Calculated properties

| Formula | Symmetry | System | Functional | Remark | Result | experiment |
|---|---|---|---|---|---|---|
| PbInSeI | No. 160 | temperature: 300 | Boltzmann equation in PET-MAD, on a structure that the potential relaxed and DFT didn't | - | average phonon thermal conductivity at room temperature from Boltzmann transport with an ML potential 0.62 W m⁻¹ K⁻¹; lattice thermal conductivity along the most conductive direction at room temperature from the Boltzmann transport equation with a machine-learned potential 0.70 W m⁻¹ K⁻¹; lattice thermal conductivity along the least conductive direction at room temperature (BTE, machine-learned potential) 0.47 W m⁻¹ K⁻¹; max-to-min anisotropy ratio of the phonon thermal conductivity at room temperature from BTE calculations with a machine-learned force field 1.48; orientation-averaged phonon thermal conductivity at room temperature excluding phonon-isotope scattering (BTE with MLIP force constants) 0.62 W m⁻¹ K⁻¹; mean relative phonon linewidth at room temperature (BTE, machine-learning potential) 6.60 % | - |
| BaSn2 | P-3m1 | temperature: 300 | Boltzmann equation in PET-OMat, on a structure that the potential relaxed and DFT didn't | without scattering by electrons; metallic, and in good metals electrons carry most of the heat; the lattice part leaves out scattering by electrons, so may be too high | average phonon thermal conductivity at room temperature from Boltzmann transport with an ML potential 4.56 W m⁻¹ K⁻¹; lattice thermal conductivity along the most conductive direction at room temperature from the Boltzmann transport equation with a machine-learned potential 5.02 W m⁻¹ K⁻¹; lattice thermal conductivity along the least conductive direction at room temperature (BTE, machine-learned potential) 3.65 W m⁻¹ K⁻¹; max-to-min anisotropy ratio of the phonon thermal conductivity at room temperature from BTE calculations with a machine-learned force field 1.38; orientation-averaged phonon thermal conductivity at room temperature excluding phonon-isotope scattering (BTE with MLIP force constants) 4.61 W m⁻¹ K⁻¹; κ$_{ph}$(300 K) along a from Boltzmann transport with a machine-learned force field 5.02 W m⁻¹ K⁻¹ | - |
| Sc$_{2}$SnS$_{5}$ | No. 12 | temperature: 300 | Boltzmann equation in PET-MAD, on a structure that the potential relaxed and DFT didn't | - | average phonon thermal conductivity at room temperature from Boltzmann transport with an ML potential 1.47 W m⁻¹ K⁻¹; lattice thermal conductivity along the most conductive direction at room temperature from the Boltzmann transport equation with a machine-learned potential 2.24 W m⁻¹ K⁻¹; lattice thermal conductivity along the least conductive direction at room temperature (BTE, machine-learned potential) 1.05 W m⁻¹ K⁻¹; max-to-min anisotropy ratio of the phonon thermal conductivity at room temperature from BTE calculations with a machine-learned force field 2.13; orientation-averaged phonon thermal conductivity at room temperature excluding phonon-isotope scattering (BTE with MLIP force constants) 1.48 W m⁻¹ K⁻¹; mean relative phonon linewidth at room temperature (BTE, machine-learning potential) 3.04 % | - |
| Mo3NiSi6P12 | P31m | temperature: 300 | Boltzmann equation in PET-MAD, on a structure that the potential relaxed and DFT didn't | - | average phonon thermal conductivity at room temperature from Boltzmann transport with an ML potential 5.10 W m⁻¹ K⁻¹; lattice thermal conductivity along the most conductive direction at room temperature from the Boltzmann transport equation with a machine-learned potential 7.03 W m⁻¹ K⁻¹; lattice thermal conductivity along the least conductive direction at room temperature (BTE, machine-learned potential) 1.23 W m⁻¹ K⁻¹; max-to-min anisotropy ratio of the phonon thermal conductivity at room temperature from BTE calculations with a machine-learned force field 5.74; orientation-averaged phonon thermal conductivity at room temperature excluding phonon-isotope scattering (BTE with MLIP force constants) 5.20 W m⁻¹ K⁻¹; mean relative phonon linewidth at room temperature (BTE, machine-learning potential) 1.04 % | - |
| CaGa$_{2}$O$_{4}$ | No. 62 | temperature: 300 | Boltzmann equation in PET-MAD, on a structure that the potential relaxed and DFT didn't | - | average phonon thermal conductivity at room temperature from Boltzmann transport with an ML potential 7.55 W m⁻¹ K⁻¹; lattice thermal conductivity along the most conductive direction at room temperature from the Boltzmann transport equation with a machine-learned potential 10.83 W m⁻¹ K⁻¹; lattice thermal conductivity along the least conductive direction at room temperature (BTE, machine-learned potential) 5.24 W m⁻¹ K⁻¹; max-to-min anisotropy ratio of the phonon thermal conductivity at room temperature from BTE calculations with a machine-learned force field 2.07; orientation-averaged phonon thermal conductivity at room temperature excluding phonon-isotope scattering (BTE with MLIP force constants) 7.60 W m⁻¹ K⁻¹; mean relative phonon linewidth at room temperature (BTE, machine-learning potential) 2.20 % | - |
| PtSe$_{2}$ | No. 164 | temperature: 300 | Boltzmann equation in PET-MAD, on a structure that the potential relaxed and DFT didn't | - | average phonon thermal conductivity at room temperature from Boltzmann transport with an ML potential 35.63 W m⁻¹ K⁻¹; lattice thermal conductivity along the most conductive direction at room temperature from the Boltzmann transport equation with a machine-learned potential 52.17 W m⁻¹ K⁻¹; lattice thermal conductivity along the least conductive direction at room temperature (BTE, machine-learned potential) 2.56 W m⁻¹ K⁻¹; max-to-min anisotropy ratio of the phonon thermal conductivity at room temperature from BTE calculations with a machine-learned force field 20.36; orientation-averaged phonon thermal conductivity at room temperature excluding phonon-isotope scattering (BTE with MLIP force constants) 37.23 W m⁻¹ K⁻¹; mean relative phonon linewidth at room temperature (BTE, machine-learning potential) 0.35 % | - |
| Ca$_{2}$GeO$_{4}$ | No. 14 | temperature: 300 | Boltzmann equation in PET-MAD, on a structure that the potential relaxed and DFT didn't | - | average phonon thermal conductivity at room temperature from Boltzmann transport with an ML potential 2.43 W m⁻¹ K⁻¹; lattice thermal conductivity along the most conductive direction at room temperature from the Boltzmann transport equation with a machine-learned potential 2.55 W m⁻¹ K⁻¹; lattice thermal conductivity along the least conductive direction at room temperature (BTE, machine-learned potential) 2.30 W m⁻¹ K⁻¹; max-to-min anisotropy ratio of the phonon thermal conductivity at room temperature from BTE calculations with a machine-learned force field 1.11; orientation-averaged phonon thermal conductivity at room temperature excluding phonon-isotope scattering (BTE with MLIP force constants) 2.44 W m⁻¹ K⁻¹; mean relative phonon linewidth at room temperature (BTE, machine-learning potential) 3.37 % | Ca2GeO4 (cunyite, Pnma): thermal conductivity 0.03 W/(cm K) (298 K, Cr4+-doped laser crystal) |
| GaAl$_{3}$N$_{4}$ | No. 115 | temperature: 300, grain: 20 | Boltzmann equation in PET-MAD, on a structure that the potential relaxed and DFT didn't | - | average phonon thermal conductivity at room temperature from Boltzmann transport with an ML potential 122.30 W m⁻¹ K⁻¹; lattice thermal conductivity along the most conductive direction at room temperature from the Boltzmann transport equation with a machine-learned potential 144.72 W m⁻¹ K⁻¹; lattice thermal conductivity along the least conductive direction at room temperature (BTE, machine-learned potential) 77.44 W m⁻¹ K⁻¹; max-to-min anisotropy ratio of the phonon thermal conductivity at room temperature from BTE calculations with a machine-learned force field 1.87; orientation-averaged phonon thermal conductivity at room temperature excluding phonon-isotope scattering (BTE with MLIP force constants) 127.07 W m⁻¹ K⁻¹; mean relative phonon linewidth at room temperature (BTE, machine-learning potential) 0.20 % | - |
| Zn$_{3}$Be$_{2}$GeP$_{2}$Se$_{4}$ | No. 115 | temperature: 300 | Boltzmann equation in PET-MAD, on a structure that the potential relaxed and DFT didn't | - | average phonon thermal conductivity at room temperature from Boltzmann transport with an ML potential 23.71 W m⁻¹ K⁻¹; lattice thermal conductivity along the most conductive direction at room temperature from the Boltzmann transport equation with a machine-learned potential 28.22 W m⁻¹ K⁻¹; lattice thermal conductivity along the least conductive direction at room temperature (BTE, machine-learned potential) 14.69 W m⁻¹ K⁻¹; max-to-min anisotropy ratio of the phonon thermal conductivity at room temperature from BTE calculations with a machine-learned force field 1.92; orientation-averaged phonon thermal conductivity at room temperature excluding phonon-isotope scattering (BTE with MLIP force constants) 26.14 W m⁻¹ K⁻¹; mean relative phonon linewidth at room temperature (BTE, machine-learning potential) 0.64 % | - |
| monoclinic As$_{2}$Te$_{3}$ | - | temperature: 300 | Boltzmann equation in PET-MAD, on a structure that the potential relaxed and DFT didn't | - | average phonon thermal conductivity at room temperature from Boltzmann transport with an ML potential 1.32 W m⁻¹ K⁻¹; lattice thermal conductivity along the most conductive direction at room temperature from the Boltzmann transport equation with a machine-learned potential 2.93 W m⁻¹ K⁻¹; lattice thermal conductivity along the least conductive direction at room temperature (BTE, machine-learned potential) 0.39 W m⁻¹ K⁻¹; max-to-min anisotropy ratio of the phonon thermal conductivity at room temperature from BTE calculations with a machine-learned force field 7.59; orientation-averaged phonon thermal conductivity at room temperature excluding phonon-isotope scattering (BTE with MLIP force constants) 1.33 W m⁻¹ K⁻¹; mean relative phonon linewidth at room temperature (BTE, machine-learning potential) 2.28 % | thermal conductivity 0.025 W/(cm K) (300 K, lattice part) |
| BaSnO$_{3}$ | No. 221 | temperature: 300 | Boltzmann equation in PET-MAD, on a structure that the potential relaxed and DFT didn't | - | average phonon thermal conductivity at room temperature from Boltzmann transport with an ML potential 8.98 W m⁻¹ K⁻¹; lattice thermal conductivity along the most conductive direction at room temperature from the Boltzmann transport equation with a machine-learned potential 8.98 W m⁻¹ K⁻¹; lattice thermal conductivity along the least conductive direction at room temperature (BTE, machine-learned potential) 8.98 W m⁻¹ K⁻¹; max-to-min anisotropy ratio of the phonon thermal conductivity at room temperature from BTE calculations with a machine-learned force field 1.00; orientation-averaged phonon thermal conductivity at room temperature excluding phonon-isotope scattering (BTE with MLIP force constants) 9.09 W m⁻¹ K⁻¹; mean relative phonon linewidth at room temperature (BTE, machine-learning potential) 2.11 % | thermal conductivity 9.7 W/(m K) (cubic, ceramic, 298 K) |
| Sc2O3 | C2/m | temperature: 300 | Boltzmann equation in PET-MAD, on a structure that the potential relaxed and DFT didn't | - | average phonon thermal conductivity at room temperature from Boltzmann transport with an ML potential 8.97 W m⁻¹ K⁻¹; lattice thermal conductivity along the most conductive direction at room temperature from the Boltzmann transport equation with a machine-learned potential 11.32 W m⁻¹ K⁻¹; lattice thermal conductivity along the least conductive direction at room temperature (BTE, machine-learned potential) 6.94 W m⁻¹ K⁻¹; max-to-min anisotropy ratio of the phonon thermal conductivity at room temperature from BTE calculations with a machine-learned force field 1.63; orientation-averaged phonon thermal conductivity at room temperature excluding phonon-isotope scattering (BTE with MLIP force constants) 8.98 W m⁻¹ K⁻¹; mean relative phonon linewidth at room temperature (BTE, machine-learning potential) 2.20 % | Sc2O3 (cubic, Ia-3): thermal conductivity 18 W/(m K) |